{"compound": "Ta2B", "space_group": "I4/mcm, no. 140", "method": "DFT-r2SCAN", "unit cell volume [Å³]": 163.0, "number of atoms in the cell": 12}
{"compound": "RbKF2", "space_group": "Fm-3m, no. 225", "method": "DFT (LDA)", "unit cell volume [Å³]": 258.3, "number of formula units Z": 4}
{"compound": "Y3RhAl3Ge2", "space_group": "P-62m, no. 189", "method": "DFT-PBEsol", "unit cell volume (Z = 1) [Å³]": 172.8, "volume per atom [Å³]": 19.20}
{"compound": "wurtzite InAs", "method": "PBEsol+D3(BJ)", "unit cell volume (Z = 2) [Å³]": 111.5, "volume per atom [Å³]": 27.88}
{"compound": "Fe3Co6Ni4Pd2", "space_group": "Cm, no. 8", "method": "MACE-MPA-0 (machine-learned potential)", "unit cell volume (30 atoms) [Å³]": 356.6}
{"compound": "kesterite Cu2ZnGeSe4", "method": "rVV10", "unit cell volume [Å³]": 369.4, "number of atoms in the cell": 16}
{"compound": "Heusler TiCo2Sn", "space_group": "Fm-3m, no. 225", "method": "DFT-r2SCAN", "unit cell volume [Å³]": 222.5, "number of formula units Z": 4, "volume per atom [Å³]": 13.90}
{"compound": "LaBiO3", "space_group": "R3c, no. 161", "method": "DFT-HSE06", "unit cell volume (hexagonal axes) [Å³]": 535.2, "number of atoms in the cell": 30}
{"compound": "Cu2SnS3", "space_group": "Cc, no. 9", "method": "r2SCAN+rVV10", "unit cell volume [Å³]": 473.0, "number of atoms in the cell": 24, "volume per atom [Å³]": 19.71}
{"compound": "ScPtNiZn", "space_group": "F222, no. 22", "method": "DFT-HSE06", "unit cell volume [Å³]": 235.8, "number of formula units Z": 4}
{"compound": "InScO3", "space_group": "R32, no. 155", "method": "SevenNet-l3i5 (machine-learned potential)", "unit cell volume (hexagonal axes) [Å³]": 378.8, "number of atoms in the cell": 30}
{"compound": "6H-Ba4Sb2O9", "method": "DFT-r2SCAN", "unit cell volume [Å³]": 529.5, "number of atoms in the cell": 30}
{"compound": "CaIr2Sb2", "space_group": "P4/nmm, no. 129", "method": "DFT-r2SCAN", "unit cell volume (Z = 2) [Å³]": 212.7}
{"compound": "InGa4AlSb6", "space_group": "P3m1, no. 156", "method": "DFT (LDA)", "unit cell volume (12 atoms) [Å³]": 346.3}
{"compound": "AcPt2Al", "space_group": "P63/mmc, no. 194", "method": "DFT-r2SCAN", "unit cell volume (Z = 2) [Å³]": 177.3}
{"compound": "HfP2", "space_group": "P6/mmm, no. 191", "method": "DFT-PBE", "unit cell volume [Å³]": 48.73, "number of formula units Z": 1, "volume per atom [Å³]": 16.24}
{"compound": "h-ScN", "method": "DFT-PBEsol", "unit cell volume [Å³]": 52.79, "number of atoms in the cell": 4, "volume per atom [Å³]": 13.20}
{"compound": "K2CuP2O7", "space_group": "P-421m, no. 113", "method": "r2SCAN+U", "unit cell volume (Z = 2) [Å³]": 356.9}
{"compound": "EuB2C2", "space_group": "I4/mcm, no. 140", "method": "DFT-r2SCAN", "unit cell volume [Å³]": 222.6, "number of atoms in the cell": 20, "volume per atom [Å³]": 11.13}
{"compound": "Y3Ag2In", "space_group": "P4/mmm, no. 123", "method": "PET-OMAD-S (machine-learned potential)", "unit cell volume [Å³]": 143.1, "number of atoms in the cell": 6}
{"compound": "GaBNP", "space_group": "P3m1, no. 156", "method": "MACE-MPA-0 (machine-learned potential)", "unit cell volume [Å³]": 48.67, "number of formula units Z": 1, "volume per atom [Å³]": 12.17}
{"compound": "fluorite-type SiO2", "method": "DFT-PBEsol", "unit cell volume (Z = 4) [Å³]": 94.71, "volume per atom [Å³]": 7.892}
{"compound": "Al3Se2", "space_group": "R-3m, no. 166", "method": "MACE-MPA-0 (machine-learned potential)", "unit cell volume (hexagonal axes) [Å³]": 298.9, "number of formula units Z": 3, "volume per atom [Å³]": 19.93}
{"compound": "BaSrGa2F10", "space_group": "Imm2", "method": "DFT-r2SCAN", "remark": "doubtful", "unit cell volume (28 atoms) [Å³]": 439.2, "volume per atom [Å³]": 15.69}